Computed values

crystal, symmetry, system, method, result
hexagonal As₃MnRh₆Si, "P6̄m2, no. 187", -, r2SCAN + SOC, magnetic anisotropy constant 0.13 MJ/m³; magnetic anisotropy energy 0.13 meV per magnetic atom; magnetic anisotropy field 0.93 T; magnetic hardness parameter 1.17; bound on the energy product 23 kJ/m³; spin magnetisation 0.34 T
orthorhombic La₂PdSi₃, "Fmmm, no. 69", "neutral Si antisite on the Pd site, 24 atoms per supercell", HSE06, density of states within about 0.4 eV of the Fermi level 0.297 states/eV per atom
LiIn2PaSe4, P2/m, -, r2SCAN + SOC, valence spin splitting 0.00 meV; valence spin splitting coefficient α 0.00 eV Å; conduction spin splitting 0.00 meV; conduction spin splitting coefficient α 0.00 eV Å
tetragonal Ag₃La₂Sc, "P4/mmm, no. 123", -, r2SCAN, resistivity times mean free path along worst axis 18.0 ×10⁻¹⁶ Ω m²
monoclinic As₂Ba₆Br₃N, "C2/m, no. 12", -, r2SCAN+rVV10, electron density of states mass 1.1 m_e; effective density of conduction states at 300 K 2.8e+19 per cm³; distance to the next conduction band 0.31 eV; hole mass 4.8 m_e; hole density of states mass 6.5 m_e; effective density of valence states at 300 K 4.2e+20 per cm³
tetragonal Mg₂RhZr, "I4/mmm, no. 139", -, r2SCAN, plasma frequency 3.70 eV; rms Fermi velocity 4.61 ×10⁵ m/s; resistivity times mean free path 18.3 ×10⁻¹⁶ Ω m²; lowest plasma frequency 3.62 eV; highest plasma frequency 3.84 eV; resistivity times mean free path along best axis 15.3 ×10⁻¹⁶ Ω m²
orthorhombic AuNaSe₃U, "Cmcm, no. 63", -, r2SCAN+rVV10, cohesive energy 4.30 eV/atom; density 7.77 g/cm³; formation energy with spin-orbit coupling -1.116 eV/atom
Cr3Si-type trimolybdenum silicide, -, -, r2SCAN, rms displacement along one axis at 298 K (Mo) 0.052 Å; rms displacement along one axis at 298 K (Si) 0.063 Å